DFT results

r²SCAN+SOC run on orthorhombic manganese tetraboride (Pnnm) finished: Mn orbital magnetic moment (spin quantization axis along c) = 0.000 Bohr magnetons
r²SCAN+SOC run on tetragonal Co4 Fe3 Ge1 (P4/mmm) finished: Co orbital magnetic moment (spin quantization axis along c) = 0.051 Bohr magnetons, local orbital moment on Co for spin quantisation along the a axis = 0.051 Bohr magnetons
r²SCAN+SOC run on monoclinic As4 V1 W1 (Cm) finished: μ_orb of V (spins ∥ b) = -0.022 Bohr magnetons, μ_orb of W (spins ∥ b) = -0.020 Bohr magnetons, m_L(V) with the spin axis along [0.73 0 1] = -0.023 Bohr magnetons
r²SCAN+SOC run on MnAu3Te4 (P-43m) finished: local orbital moment on Mn for spin quantisation along the a axis = 0.007 Bohr magnetons, local orbital moment on Te for spin quantisation along the a axis = 0.005 Bohr magnetons
r²SCAN+SOC run on tetragonal Cr1 Pt1 Ti2 (P4/mmm) finished: Pt orbital magnetic moment (spin quantization axis along c) = -0.010 Bohr magnetons, local orbital moment on Ti for spin quantisation along the a axis = -0.005 Bohr magnetons, local orbital moment on Pt for spin quantisation along the a axis = -0.010 Bohr magnetons
r²SCAN+SOC run on MFM-300(V) (C16H8O10V2) finished: V orbital magnetic moment (spin quantization axis along c) = -0.033 Bohr magnetons, local orbital moment on V for spin quantisation along the a axis = -0.027 Bohr magnetons
r²SCAN+SOC run on spinel MnFe2O4 (Fd-3m) finished: local orbital moment on Mn for spin quantisation along the a axis = -0.003 Bohr magnetons, local orbital moment on Fe for spin quantisation along the a axis = 0.015 Bohr magnetons
r²SCAN+SOC run on orthorhombic Co1 Rh5 W2 (Amm2) finished: μ_orb of Co (spins ∥ b) = 0.074 Bohr magnetons, Co orbital magnetic moment (spin quantization axis along c) = 0.077 Bohr magnetons
r²SCAN+SOC run on Mn5PdS8 (F-43m) finished: local orbital moment on Pd for spin quantisation along the a axis = 0.072 Bohr magnetons
r²SCAN+SOC run on Fe3AuN (Pm-3m) finished: local orbital moment on Fe for spin quantisation along the a axis = 0.044 Bohr magnetons, local orbital moment on Au for spin quantisation along the a axis = 0.063 Bohr magnetons, local orbital moment on N for spin quantisation along the a axis = 0.003 Bohr magnetons
r²SCAN+SOC run on orthorhombic Cu1 Rh3 V2 (Cmmm) finished: V orbital magnetic moment (spin quantization axis along c) = -0.004 Bohr magnetons, μ_orb of V (spins ∥ b) = -0.004 Bohr magnetons
r²SCAN+SOC run on Y12Co6Si (Im-3) finished: local orbital moment on Y for spin quantisation along the a axis = -0.004 Bohr magnetons, local orbital moment on Co for spin quantisation along the a axis = 0.042 Bohr magnetons